[r2SCAN] SrPtAs (space group P63/mmc): ρ_calc = 8.36 g/cm3, energy relative to the most stable decomposition products = 15 meV atom⁻¹, cohesive energy (E_coh) = 4.60 eV/atom, density of states at the Fermi energy = 0.63 per eV per atom
[r2SCAN+rVV10] LuCoC (space group P42/mmc): ρ_calc = 9.64 g/cm3, density of states at the Fermi energy = 0.381 per eV per atom
[r2SCAN+rVV10] copper(I) tetrabromoaluminate (space group P-42c, no. 112): ρ_calc = 4.08 g/cm3, energy relative to the most stable decomposition products = -13 meV atom⁻¹, cohesive energy (E_coh) = 3.26 eV/atom
[r2SCAN] Y3ZrTe4 (space group Pm-3m, no. 221): ρ_calc = 6.28 g/cm3, cohesive energy (E_coh) = 4.69 eV/atom, density of states at the Fermi energy = 0.39 per eV per atom
[r2SCAN+U] CrF3 (space group P6/mmm): ρ_calc = 3.05 g/cm3, energy relative to the most stable decomposition products = 24 meV atom⁻¹; vs measured: CrF3 (R-3c): density = 3.78 g/cm³ (specific gravity, anhydrous)
[r2SCAN] K3CrS4 (space group P-421c, no. 114): ρ_calc = 2.22 g/cm3, energy relative to the most stable decomposition products = 65 meV atom⁻¹, cohesive energy (E_coh) = 3.35 eV/atom, density of states at the Fermi energy = 0.39 per eV per atom
[r2SCAN] LiBaAs (space group P63/mmc, no. 194): ρ_calc = 4.44 g/cm3, energy relative to the most stable decomposition products = -48 meV atom⁻¹, cohesive energy (E_coh) = 3.35 eV/atom
[r2SCAN] AgZn7 (space group Fm-3m): ρ_calc = 8.02 g/cm3, energy relative to the most stable decomposition products = 52 meV atom⁻¹, cohesive energy (E_coh) = 1.61 eV/atom, density of states at the Fermi energy = 0.28 per eV per atom
[PBE] Cs2CdI4 (space group P21/m): ρ_calc = 3.87 g/cm3, energy relative to the most stable decomposition products = -14 meV atom⁻¹, cohesive energy (E_coh) = 2.26 eV/atom
[PBEsol] ScAlN2 (space group R-3m, no. 166): ρ_calc = 4.252 g/cm3, mean nearest-neighbour distance = 2.111 Å, lattice constant a = 3.033 Å, lattice constant c = 14.70 Å, mean bond length between the Sc site and its 6 nearest neighbours = 2.193 Å
[r2SCAN+U] K2Fe2MoO5 (space group C2, no. 5): ρ_calc = 4.86 g/cm3, energy relative to the most stable decomposition products = 197 meV atom⁻¹
[r2SCAN] TaW4Ge4 (space group I4/m, no. 87): ρ_calc = 13.29 g/cm3, cohesive energy (E_coh) = 6.11 eV/atom, density of states at the Fermi energy = 0.282 per eV per atom
[r2SCAN] Na2CoS2 (space group Ibam, no. 72): ρ_calc = 2.78 g/cm3, energy relative to the most stable decomposition products = 1 meV atom⁻¹, cohesive energy (E_coh) = 3.54 eV/atom
[r2SCAN] orthorhombic palladium disulfide: ρ_calc = 4.71 g/cm3, energy relative to the most stable decomposition products = -33 meV atom⁻¹, cohesive energy (E_coh) = 3.68 eV/atom; vs measured: density = 4.91 g/cm³
[PBEsol] antiperovskite Ti3InC: ρ_calc = 6.065 g/cm3, mean nearest-neighbour distance = 2.273 Å, lattice constant a = 4.199 Å, mean bond length between the In site and its 12 nearest neighbours = 2.969 Å; vs measured: a = 4.199 Å (perovskite)
[r2SCAN+rVV10] Cs2ZrSnTe4 (space group P2/m, no. 10): ρ_calc = 5.44 g/cm3, energy relative to the most stable decomposition products = 21 meV atom⁻¹, cohesive energy (E_coh) = 3.63 eV/atom, density of states at the Fermi energy = 0.03 per eV per atom